First-principles data

Formula & Space group & System & Theory & Remark & Result \\
\hline
La4PTe3 & I4/mmm & - & DFT-PBEsol & - & density of states within about 0.2 eV of the Fermi level 0.550 states/eV per atom; energy relative to the Cmmm structure 40.97 meV/atom \\
LuO$_{3}$ & Cmcm, orthorhombic & biaxial ε$_{∥}$ = -2%, (001) plane & AM05 & - & density of states within about 0.2 eV of the Fermi level 1.047 states/eV per atom \\
PdPtCu$_{2}$O$_{4}$ & P2/m, monoclinic & -3% [001] uniaxial strain & DFT (LDA) & - & density of states within about 0.2 eV of the Fermi level 0.698 states/eV per atom; uniaxial stress, positive in tension -9.019 GPa \\
YCrPd$_{6}$ & P4/mmm, tetragonal & - & HSE12s & not the ground state & density of states within about 0.2 eV of the Fermi level 0.500 states/eV per atom; spin polarisation near the Fermi level 1.41 %; largest spin moment on one atom 3.629 μB \\
InB$_{3}$NP$_{3}$ & Pm, monoclinic & pressure: 9 GPa & LAK & - & density of states within about 0.2 eV of the Fermi level 0.173 states/eV per atom \\
MgSb$_{4}$ & P2$_{1}$/c, monoclinic & - & DFT-PBEsol & - & density of states within about 0.2 eV of the Fermi level 0.169 states/eV per atom; shear modulus (Hill average) 15.98 GPa; Young's modulus (Hill average) 41.59 GPa; Poisson's ratio (Hill average) 0.301; longitudinal speed of sound in a polycrystal 3.196 km/s; transverse speed of sound in a polycrystal 1.705 km/s \\
NiAg$_{4}$ & Immm, orthorhombic & with the lattice vectors of AuAg$_{4}$ & DFT-PBEsol & - & density of states within about 0.2 eV of the Fermi level 0.607 states/eV per atom; shear modulus (Hill average) 24.16 GPa; Young's modulus (Hill average) 65.97 GPa; Poisson's ratio (Hill average) 0.365; longitudinal speed of sound in a polycrystal 3.414 km/s; transverse speed of sound in a polycrystal 1.575 km/s \\
Sc4TiN5 & I4/mmm & - & DFT (r2SCAN) & - & density of states within about 0.2 eV of the Fermi level 0.154 states/eV per atom \\